Calculated properties

Crystal; Symmetry; Method; Mean Bader charge (Fr) [e]; Mean Bader charge (Cu) [e]; Mean Bader charge (Cl) [e]
francium copper chloride (Fr₂CuCl₅); I4mm, tetragonal; r²SCAN+rVV10; 0.88; 1.01; -0.56